LiNd3CuTa(Te2O6)(SO4)4(TeO3)2 in P1 | r2SCAN+U | unit cell volume (42 atoms): 575.0 Å³
tetragonal Zr4PtCu in #97 | PBEsol | unit cell volume: 228.3 Å³ | number of atoms in the cell: 12 | volume per atom: 19.02 Å³
CuZnSn4O10 in Amm2 | r²SCAN | unit cell volume: 419.6 Å³ | number of formula units Z: 2 | volume per atom: 13.11 Å³
ZnCdP4 in Pc | PBEsol | unit cell volume (12 atoms): 251.9 Å³ | volume per atom: 20.99 Å³
orthorhombic Cd3B4O9 in #35 | HSE06 | unit cell volume (Z = 6): 882.2 Å³
rock-salt magnesia | rigid-ion Morse (force field) | unit cell volume (Z = 4): 76.24 Å³
CuCrS2 in R-3m | r²SCAN | unit cell volume (hexagonal axes): 221.4 Å³ | number of atoms in the cell: 12
monoclinic Hf2Zr2Se7Te in #8 | r2SCAN+D3(BJ) | unit cell volume: 627.8 Å³ | number of formula units Z: 2
ScTlSSe in P-6m2 | r²SCAN | unit cell volume (Z = 2): 196.9 Å³
CeOs4P12 in Im-3 | PBEsol | unit cell volume (Z = 2): 520.9 Å³
tetragonal Nb2CuAl in #139 | PBEsol | unit cell volume: 123.3 Å³ | number of formula units Z: 2 | volume per atom: 15.41 Å³
orthorhombic CaB2Te4 in #66 | HISS+SOC | unit cell volume: 750.0 Å³ | number of atoms in the cell: 28